1. SrMoN3 in P1, Sr vacancy, site 1a at 0.06 0.54 0.47: r2SCAN with HSE06 band edges (remark: further charges may be stable) unpaired electron count at charge -1 1, unpaired electron count at charge -2 0.00
2. Al2Mo3O12 in Pbcn, O vacancy, site 8d at 0.24 0.18 0.49: r2SCAN with HSE06 band edges unpaired electron count at charge +2 0.00, unpaired electron count at charge +1 1
3. AlPS4 in P-42c, Si on Al's site: r2SCAN+rVV10 with HSE06 band edges unpaired electron count at charge +1 0.00, unpaired electron count at charge 0 1, unpaired electron count at charge -1 0.00
4. Al2CS in #122, C_S defect: r2SCAN with HSE06 band edges (remark: further charges may be stable) unpaired electron count at charge +4 0.00, unpaired electron count at charge +3 1, unpaired electron count at charge +2 0.00, unpaired electron count at charge -1 1, unpaired electron count at charge -2 0.00
5. MgSn2O5 in #63, v_O defect, site (0, 0.05, 0.12), multiplicity 8, Wyckoff letter f: r2SCAN with HSE06 band edges (remark: further charges may be stable) unpaired electron count at charge +2 0.00, unpaired electron count at charge +1 1, unpaired electron count at charge 0 0.00
6. Y3Au3Sb4 in #220, v_Y defect: r2SCAN with HSE06 band edges (remark: further charges may be stable) unpaired electron count at charge 0 1, unpaired electron count at charge -1 0.00, unpaired electron count at charge -3 0.00
7. MgAl2O4 spinel in #227, Si_Al defect: r2SCAN with HSE06 band edges (remark: further charges may be stable) unpaired electron count at charge +1 0.00, unpaired electron count at charge 0 1
8. GeSb2Te4 in #160, Ni_Ge defect: r2SCAN+rVV10 with HSE06 band edges unpaired electron count at charge 0 2, unpaired electron count at charge -1 1
9. CaMg3(CO3)4 in #155, Li_Ca defect: r2SCAN with HSE06 band edges (remark: further charges may be stable) unpaired electron count at charge 0 1, unpaired electron count at charge -1 0.00
10. wurtzite BeO in #186, Cu_i defect: r2SCAN with HSE06 band edges (remark: further charges may be stable) unpaired electron count at charge +3 2, unpaired electron count at charge +2 1, unpaired electron count at charge +1 0.00, unpaired electron count at charge 0 1, unpaired electron count at charge -1 0.00
11. double perovskite Sr2YTaO6, Ti_Ta defect: r2SCAN with HSE06 band edges (remark: further charges may be stable) unpaired electron count at charge +1 0.00, unpaired electron count at charge 0 1, unpaired electron count at charge -1 0.00, unpaired electron count at charge -2 1
12. polar orthorhombic ZrO2, v_Zr defect: r2SCAN with HSE06 band edges (remark: further charges may be stable) unpaired electron count at charge +2 0.00, unpaired electron count at charge +1 1, unpaired electron count at charge -1 1, unpaired electron count at charge -2 0.00, unpaired electron count at charge -4 0.00
13. CuInW2O8 in #15, In_Cu defect: r2SCAN with HSE06 band edges (remark: further charges may be stable) unpaired electron count at charge +2 0.00, unpaired electron count at charge +1 1
14. CaBi6V4O20 in P-1, Bi vacancy, site 2i at 0.35 0.13 0.52: r2SCAN with HSE06 band edges unpaired electron count at charge +2 1, unpaired electron count at charge +1 0.00, unpaired electron count at charge -3 0.00
15. GaAl7O12 in R-3, Mg on Ga's site: r2SCAN with HSE06 band edges (remark: further charges may be stable) unpaired electron count at charge 0 1, unpaired electron count at charge -1 0.00
16. In6MoO12 in #148, Mo_In defect: r2SCAN with HSE06 band edges (remark: further charges may be stable) unpaired electron count at charge +3 0.00, unpaired electron count at charge +2 1, unpaired electron count at charge 0 3
17. Sr5SeS4 in #12, S_Se defect: r2SCAN+rVV10 with HSE06 band edges unpaired electron count at charge +1 1, unpaired electron count at charge 0 0.00
18. InAlN2 in #122, N_In defect: r2SCAN with HSE06 band edges unpaired electron count at charge +1 1, unpaired electron count at charge 0 0.00, unpaired electron count at charge -1 1
19. Cd2GeSiP4 in I-4, Ge on Cd's site, site 2a at 0 0 0: r2SCAN with HSE06 band edges unpaired electron count at charge +2 0.00, unpaired electron count at charge +1 1, unpaired electron count at charge 0 0.00
20. alpha-Bi2Mo3O12, O_i defect: r2SCAN with HSE06 band edges (remark: further charges may be stable) unpaired electron count at charge +2 2, unpaired electron count at charge +1 1, unpaired electron count at charge 0 0.00, unpaired electron count at charge -2 0.00
21. novgorodovaite (Ca2(C2O4)Cl2·2H2O), v_H defect: r2SCAN with HSE06 band edges unpaired electron count at charge +1 0.00, unpaired electron count at charge 0 1, unpaired electron count at charge -1 0.00
22. La2Si2O7 in #1, v_La defect, Wyck. 1a, frac. coords. 0.06 0.53 0.48: r2SCAN with HSE06 band edges unpaired electron count at charge +1 0.00, unpaired electron count at charge 0 1, unpaired electron count at charge -1 0.00, unpaired electron count at charge -2 1, unpaired electron count at charge -3 0.00
23. anticotunnite Li2O, Na_Li defect, on the 4c site with fractional coordinates (0.01, 0.25, 0.16): r2SCAN with HSE06 band edges unpaired electron count at charge +1 1, unpaired electron count at charge 0 0.00